* BaAu$_{4}$Bi$_{2}$ (R-3m): PET-MAD-S 1.6 (machine-learned potential) volume of the conventional unit cell (hexagonal axes, Z = 3) 556.2 Å³
* GaAsSiTe (P3m1): SevenNet-l3i5+D3(BJ) (machine-learned potential) volume of the conventional unit cell (Z = 1) 102.6 Å³
* AgHgF8 (C2/m): GGA-PBE volume of the conventional unit cell (Z = 2) 344.0 Å³, volume per atom 17.20 Å³
* HfPb$_{2}$ (Cmcm): PET-MAD-S 1.6 (machine-learned potential) (remark: doubtful: it relaxed to a cell whose proportions differ from the given one's by over 8%) volume of the conventional unit cell 304.0 Å³, number of formula units Z 4, volume per atom 25.34 Å³
* NaSc(CO3)2 (R-3): HSE volume of the conventional unit cell (hexagonal axes) 337.8 Å³, number of atoms in the cell 30, volume per atom 11.26 Å³
* LaOBr (P4/nmm): LDA volume of the conventional unit cell 119.9 Å³, number of atoms in the cell 6
* Be$_{3}$AlAsTe$_{3}$ (Pmn2$_{1}$): HSEsol volume of the conventional unit cell (Z = 2) 353.8 Å³, volume per atom 22.11 Å³
* Sr$_{2}$Ag$_{2}$SeTeF$_{2}$ (Cm): r²SCAN volume of the conventional unit cell 1031 Å³, number of formula units Z 6
* hexagonal CsMnF3 (P63/mmc): r2SCAN+U volume of the conventional unit cell (Z = 6) 509.4 Å³
* TaNbNiAl (F-43m): GGA-PBEsol volume of the conventional unit cell 242.5 Å³, number of atoms in the cell 16, volume per atom 15.15 Å³
* fcc Ir: optB86b-vdW volume of the conventional unit cell 57.20 Å³, number of atoms in the cell 4
* Fr5I2Cl3 (C2/m): r2SCAN+rVV10 volume of the conventional unit cell 1013 Å³, number of atoms in the cell 20